Simulation summary

Within r2SCAN, Eu2 O7 Pt2 in Fd-3m is found to have an E_above_hull of 0.0 meV per atom, an energy of cohesion of 5.15 eV/atom, a DOS(E_F) of 0.46 per eV per atom, an unrenormalized Sommerfeld coefficient γ_0 of 12.0 mJ/(mol K²), a D_calc of 9.79 g cm⁻³ and an energy of formation including the spin-orbit interaction of -1.939 eV/atom.

Within r2SCAN, Y2CuSn in Amm2 is found to have an E_above_hull of 104 meV per atom, an energy of cohesion of 4.40 eV/atom, a DOS(E_F) of 0.52 per eV per atom, an unrenormalized Sommerfeld coefficient γ_0 of 4.88 mJ/(mol K²), a D_calc of 5.96 g cm⁻³ and an energy of formation including the spin-orbit interaction of -0.548 eV/atom.

BaPt2InSn in P4/nmm was studied in r2SCAN, where its E_above_hull equals 29 meV per atom, its energy of cohesion equals 4.63 eV/atom, its DOS(E_F) equals 0.42 per eV per atom, its unrenormalized Sommerfeld coefficient γ_0 equals 4.90 mJ/(mol K²), its D_calc equals 10.35 g cm⁻³ and its energy of formation including the spin-orbit interaction equals -0.782 eV/atom.

Within r2SCAN+rVV10, La2YSe4 in Cmcm is found to have an E_above_hull of 108 meV per atom, an energy of cohesion of 5.55 eV/atom, a DOS(E_F) of 0.41 per eV per atom, an unrenormalized Sommerfeld coefficient γ_0 of 6.79 mJ/(mol K²) and a D_calc of 5.59 g cm⁻³.

bismuth monophosphide (BiP) in C2/m was studied in r2SCAN+rVV10, where its E_above_hull equals 77 meV per atom, its energy of cohesion equals 2.97 eV/atom, its DOS(E_F) equals 0.31 per eV per atom, its unrenormalized Sommerfeld coefficient γ_0 equals 1.48 mJ/(mol K²), its D_calc equals 7.10 g cm⁻³ and its energy of formation including the spin-orbit interaction equals 0.093 eV/atom.

Au1 C1 Hf3 N1 in P-3m1 was studied in r2SCAN, where its E_above_hull equals 85 meV per atom, its energy of cohesion equals 6.97 eV/atom, its DOS(E_F) equals 0.28 per eV per atom, its unrenormalized Sommerfeld coefficient γ_0 equals 3.96 mJ/(mol K²), its D_calc equals 14.22 g cm⁻³ and its energy of formation including the spin-orbit interaction equals -1.165 eV/atom.

Al1 In1 Zn1 Zr1 in Pmmm was studied in r2SCAN, where its E_above_hull equals 31 meV per atom, its energy of cohesion equals 3.70 eV/atom, its DOS(E_F) equals 0.24 per eV per atom, its unrenormalized Sommerfeld coefficient γ_0 equals 2.24 mJ/(mol K²) and its D_calc equals 6.76 g cm⁻³.

Bi4 Ca12 N3 Se1 in Im-3m was studied in r2SCAN+rVV10, where its E_above_hull equals 63 meV per atom, its energy of cohesion equals 3.94 eV/atom, its DOS(E_F) equals 0.16 per eV per atom, its unrenormalized Sommerfeld coefficient γ_0 equals 7.4 mJ/(mol K²), its D_calc equals 4.75 g cm⁻³ and its energy of formation including the spin-orbit interaction equals -1.233 eV/atom.

Ca1 Mg14 Ti1 in Pm was studied in r2SCAN, where its E_above_hull equals 86 meV per atom, its energy of cohesion equals 1.86 eV/atom, its DOS(E_F) equals 0.39 per eV per atom, its unrenormalized Sommerfeld coefficient γ_0 equals 14.9 mJ/(mol K²) and its D_calc equals 1.91 g cm⁻³.

Within r2SCAN, Mn1 Nb2 Si2 in P4/mbm is found to have an E_above_hull of 12 meV per atom, an energy of cohesion of 5.70 eV/atom, a DOS(E_F) of 0.38 per eV per atom, an unrenormalized Sommerfeld coefficient γ_0 of 4.50 mJ/(mol K²) and a D_calc of 6.58 g cm⁻³.

B1 Ta1 V2 in Cmcm was studied in r2SCAN, where its E_above_hull equals 72 meV per atom, its energy of cohesion equals 6.36 eV/atom, its DOS(E_F) equals 0.68 per eV per atom, its unrenormalized Sommerfeld coefficient γ_0 equals 6.36 mJ/(mol K²), its D_calc equals 9.80 g cm⁻³ and its energy of formation including the spin-orbit interaction equals -0.485 eV/atom.

CuNiSe2 in P-1 was studied in r2SCAN, where its E_above_hull equals 33 meV per atom, its energy of cohesion equals 3.66 eV/atom, its DOS(E_F) equals 0.37 per eV per atom, its unrenormalized Sommerfeld coefficient γ_0 equals 3.52 mJ/(mol K²) and its D_calc equals 6.47 g cm⁻³.